According to r²SCAN, La$_{2}$Zn$_{6}$Ga$_{3}$ in P-62m, no. 189 has a plasma frequency of 3.23 eV, a rms Fermi velocity of 3.97 ×10⁵ m/s, a resistivity times mean free path of 20.7 ×10⁻¹⁶ Ω m², a lowest plasma frequency of 2.88 eV, a highest plasma frequency of 3.82 eV and a resistivity times mean free path along best axis of 14.4 ×10⁻¹⁶ Ω m².
At the HSE06 level, VW in Pm-3m, no. 221 (1 + 1 superlattice) shows a calculated band gap of 0.00 eV.
At the r²SCAN+U level, MnInGaO$_{4}$ in Imma, no. 74 (at 600 K) shows a lattice thermal conductivity within one 100 nm grain (a) of 4.7 W/(m K), a lattice thermal conductivity within one 100 nm grain (b) of 5.4 W/(m K) and a lattice thermal conductivity within one 100 nm grain (c) of 4.7 W/(m K).
At the r²SCAN level, Ga$_{3}$AlN$_{4}$ in P-43m, no. 215 shows a field gradient Vzz (Ga) of 1.09 ×10²¹ V/m², a field gradient's asymmetry (Ga) of 0.00, a quadrupole coupling size (Ga) of 4.49 MHz, a highest NQR line (Ga) of 2.25 MHz, a field gradient Vzz (Al) of 0.00 ×10²¹ V/m² and a field gradient Vzz (N) of -1.62 ×10²¹ V/m².
At the r²SCAN with HSE06 band edges level, a native Sc interstitial ($\mathrm{Sc_{i}}$) in ScAlO$_{3}$ perovskite in Pnma, no. 62 (in the growth that favours it most) (remark: further charges may be stable) shows a formation energy with Fermi level at valence band top (charge +2) of -0.39 eV and a formation energy with Fermi level at valence band top (charge +1) of 4.19 eV.
According to r²SCAN with HSE06 band edges, a missing S atom ($\mathrm{v_{S}}$) in Cu$_{2}$HfTe$_{2}$S in C2/m, no. 12 (in the growth that favours it most) has a formation energy with Fermi level in mid gap of 2.29 eV.
At the r²SCAN+rVV10 level, Tl3LaNp2Se6 in C2/m shows a site moments (La) of 0.03 μB and a site moments (Np) of 3.71 μB.
According to HSE06, BaSb2Te4 in Fdd2 has a calculated band gap of 1.41 eV.